* V6O7F5 (P1): r2SCAN+U shifted to the HSE06 gap refractive index at long wavelengths 2.63, electronic permittivity 6.90, refractive index at 589 nm 2.36, birefringence at long wavelengths 0.577, birefringence at 589 nm 1.095, onset of direct absorption at 1 per μm 1.22 eV
* BaAg2GeS4 (I222): r2SCAN shifted to the HSE06 gap refractive index at long wavelengths 2.40, electronic permittivity 5.76, refractive index at 589 nm 2.55, birefringence at long wavelengths 0.128, birefringence at 589 nm 0.158, onset of direct absorption at 1 per μm 3.05 eV
* ordered Li3As0.5P0.5 (P-6m2): r2SCAN shifted to the HSE06 gap refractive index at long wavelengths 2.53, electronic permittivity 6.41, refractive index at 589 nm 2.81, birefringence at long wavelengths 0.045, birefringence at 589 nm 0.094, onset of direct absorption at 1 per μm 2.76 eV
* NaPb2AlF8 (P-1): r2SCAN shifted to the HSE06 gap refractive index at long wavelengths 1.60, electronic permittivity 2.54, refractive index at 589 nm 1.62, birefringence at long wavelengths 0.043, birefringence at 589 nm 0.045, Abbe number 43
* CoBa2TeO6 (Fm-3m): r2SCAN+U shifted to the HSE06 gap refractive index at long wavelengths 2.02, electronic permittivity 4.07, refractive index at 589 nm 2.06, Abbe number 29, onset of direct absorption at 1 per μm 3.82 eV, theoretical onset above band gap 0.91 eV
* PbRb2P2S6 (R-3m): r2SCAN shifted to the HSE06 gap with spin–orbit coupling refractive index at long wavelengths 2.58, electronic permittivity 6.65, refractive index at 589 nm 3.03, birefringence at long wavelengths 0.137, birefringence at 589 nm 0.158, onset of direct absorption at 1 per μm 1.00 eV
* NbLiO3 (P21/c): r2SCAN shifted to the HSE06 gap refractive index at long wavelengths 2.03, electronic permittivity 4.13, refractive index at 589 nm 2.09, birefringence at long wavelengths 0.141, birefringence at 589 nm 0.153, Abbe number 28; vs experiment: NbLiO3 (R3c): refractive index = 2.15 (at 1300 nm), electronic permittivity = 4.5 (single crystal, at 1060 nm, square of refractive index at 1.06 um), size of the birefringence = 0.0919 (single crystal, at 600 nm)
* VPO4 (Pnma): r2SCAN+U shifted to the HSE06 gap refractive index at long wavelengths 1.79, electronic permittivity 3.21, refractive index at 589 nm 1.83, birefringence at long wavelengths 0.074, birefringence at 589 nm 0.078, Abbe number 26
* SnUIn2Se4 (P2/m): r2SCAN+rVV10 shifted to the HSE06 gap refractive index at long wavelengths 3.43, electronic permittivity 11.7, refractive index at 589 nm 4.53, birefringence at long wavelengths 0.034, birefringence at 589 nm 1.177, onset of direct absorption at 1 per μm 1.29 eV
* PmNd2Na3Te6 (C2/m): r2SCAN+rVV10 shifted to the HSE06 gap refractive index at long wavelengths 2.65, electronic permittivity 7.03, refractive index at 589 nm 3.05, birefringence at long wavelengths 0.173, birefringence at 589 nm 0.326, onset of direct absorption at 1 per μm 2.67 eV
* NiFr2Cl4 (I4/mmm): r2SCAN+U+rVV10 shifted to the HSE06 gap refractive index at long wavelengths 1.78, electronic permittivity 3.17, refractive index at 589 nm 1.81, birefringence at long wavelengths 0.013, birefringence at 589 nm 0.022, Abbe number 31
* SnLaTlBr6 (P-31c): r2SCAN shifted to the HSE06 gap with spin–orbit coupling refractive index at long wavelengths 2.01, electronic permittivity 4.02, refractive index at 589 nm 2.09, birefringence at long wavelengths 0.053, birefringence at 589 nm 0.062, Abbe number 16